Au$_8$TiZr (P4/m) | GGA-PBEsol | volume of the unit cell 170.3 Å³ | number of formula units Z 1
S$_3$SeSr$_4$ (P4/mmm) | r²SCAN+rVV10 | volume of the unit cell 224.2 Å³ | number of formula units Z 1
GeSiO4 (P63) | rigid-ion Morse (force field) (remark: doubtful) | volume of the unit cell 226.3 Å³ | number of formula units Z 2
H$_4$MgNa$_2$ (I4/mmm) | r²SCAN0 | volume of the unit cell 169.9 Å³ | number of formula units Z 2
Co$_4$NbNi (F$\bar{4}$3m) | r²SCAN+rVV10 | volume of the unit cell 285.1 Å³ | number of atoms in the cell 24 | volume per atom 11.88 Å³
MoRh (P4/mmm) | GGA-PBEsol | volume of the unit cell 28.50 Å³ | number of atoms in the cell 2
Mo$_2$Si$_4$TiV (Pmm2) | r²SCAN | volume of the unit cell (Z = 1) 112.9 Å³
Mo3S4 (Amm2) | r²SCAN | volume of the unit cell 517.7 Å³ | number of formula units Z 4 | volume per atom 18.49 Å³